1. ZrMn$_2$Si$_2$ (space group I4/mmm): r²SCAN electric field gradient V$_{zz}$ at Zr -3.33 ×10²¹ V/m², Zr-site field-gradient asymmetry parameter 0.00, magnitude of the Zr quadrupole coupling constant 14.2 MHz, highest Zr NQR frequency 4.26 MHz, electric field gradient V$_{zz}$ at Mn 3.01 ×10²¹ V/m², Mn-site field-gradient asymmetry parameter 0.00
2. Y$_4$AlSeS$_2$ (space group P2/m): r²SCAN (remark: metallic, and in good metals electrons carry most of the heat) ratio of bulk to shear moduli (K/G) 1.64, longitudinal speed of sound 5.44 km/s, shear sound velocity 3.16 km/s, average sound velocity 3.50 km/s, Debye characteristic temperature 365 K, amorphous limit of the lattice thermal conductivity 0.80 W/m·K
3. Cu$_2$HgSiTe$_2$Se$_2$ (space group C2), $\mathrm{Li_{Hg}}$ defect, at the chemical potential limit most favorable to the defect: r2SCAN+rVV10 with HSE06 band edges defect formation energy at the valence band maximum (q = 0) 0.49 eV, defect formation energy at the valence band maximum (q = -1) 0.51 eV
4. KTlZn$_2$P$_2$ (space group P-3m1): GGA-PBEsol m$_e$* 0.31 mₑ
5. Sc$_3$Ru$_2$Co (space group Cmmm): HISS theoretical band gap 0.00 eV
6. La$_4$SiAsSe$_2$ (space group P2/m): r2SCAN+rVV10 Im ε$_{inter}$ at ħω = 0.5 eV 1.0, Im ε$_{inter}$ at ħω = 0.75 eV 0.86, Im ε$_{inter}$ at ħω = 1 eV 2.4, Im ε$_{inter}$ at ħω = 1.25 eV 6.3, Im ε$_{inter}$ at ħω = 1.5 eV 7.1, Im ε$_{inter}$ at ħω = 2 eV 5.5
7. CsMgAuSe2 (space group P2/c): optB86b-vdW formation energy per atom -1.01 eV atom⁻¹
8. ScPt$_2$In (space group P4/mmm): r²SCAN formation energy per atom -0.98 eV atom⁻¹
9. Ac3CBi (space group Pnma): r²SCAN magnetization M 0.00 μB/atom
10. AgAuTe2S2 (space group P2/c): r2SCAN+rVV10 N(E$_F$) 0.038 per eV per atom
11. CaTi$_2$N$_3$ (space group Immm): r²SCAN atomic volume 11.8 Å3/atom
12. Y2Pt4CuAs3 (space group P-4m2): r²SCAN electric field gradient V$_{zz}$ at Y 1.22 ×10²¹ V/m², Y-site field-gradient asymmetry parameter 0.82, electric field gradient V$_{zz}$ at Cu 1.10 ×10²¹ V/m², Cu-site field-gradient asymmetry parameter 0.00, magnitude of the Cu quadrupole coupling constant 5.85 MHz, highest Cu NQR frequency 2.93 MHz
13. zinc-blende magnesium selenide, -2.4% equibiaxial strain in (111): GGA-PBEsol atomic volume 25.4 Å3/atom
14. TlSc2F7 (space group Cmmm): r²SCAN formation energy per atom -3.82 eV atom⁻¹
15. zinc-blende ZnS (space group F-43m), Li on Zn's site, in the growth that favours it most: r2SCAN with HSE06 band edges (remark: further charges may be stable) defect formation enthalpy with the Fermi energy at midgap -0.15 eV
16. SrAg$_2$Si$_2$ (space group I4/mmm), lattice parameters set to SrAg$_2$Zn$_2$ values: r²SCAN ab-plane electron-phonon resistivity at 300 K 22.11 uOhm cm, c-axis ρ$_e$-ph at 300 K 11.38 uOhm cm, electron-phonon coupling constant λ 0.435, conduction-electron mean free path at 300 K 8.960 nm
17. BaCeP$_2$ (space group R-3m): HSE theoretical band gap 1.02 eV
18. Hf$_5$Co$_4$Pd (space group P4/mmm): r²SCAN electric field gradient V$_{zz}$ at Pd -4.14 ×10²¹ V/m², Pd-site field-gradient asymmetry parameter 0.00, magnitude of the Pd quadrupole coupling constant 66.1 MHz, highest Pd NQR frequency 19.8 MHz
19. Cs2Np2O7 (space group C2/m): r2SCAN+U energy above the convex hull 0.0 meV/atom, density 6.62 g/cc
20. Sc3AgAu (space group Cmcm): r²SCAN scandium 3d occupation number per atom 1.9, normalized first moment of the occupied Sc 3d projected density of states about E$_F$ -1.57 eV, silver 4d occupation number per atom 9.7, normalized first moment of the occupied Ag 4d projected density of states about E$_F$ -5.38 eV, gold 5d occupation number per atom 9.6, normalized first moment of the occupied Au 5d projected density of states about E$_F$ -5.15 eV
21. Ru5IrNi3 (space group P31m): GGA-PBEsol theoretical band gap 0.00 eV
22. V$_2$Fe$_3$Al$_3$ (space group Immm): r²SCAN single-crystal elastic constant C44 55.6 GPa, single-crystal elastic constant C55 146 GPa, single-crystal elastic constant C66 103 GPa
23. Ti$_2$Ge$_3$Si (space group Pmma): r²SCAN density 6.05 g/cc, energy relative to competing phases 53 meV/atom, energy of cohesion 4.70 eV atom⁻¹, D(E$_F$) 0.25 per eV per atom
24. BaMg$_4$Sn$_2$ (space group P4$_2$/mnm): r²SCAN barium 5p occupation number per atom 6.0, normalized first moment of the occupied Ba 5p projected density of states about E$_F$ -13.86 eV, tin 5s occupation number per atom 1.7, normalized first moment of the occupied Sn 5s projected density of states about E$_F$ -7.40 eV, tin 5p occupation number per atom 4.4, normalized first moment of the occupied Sn 5p projected density of states about E$_F$ -2.12 eV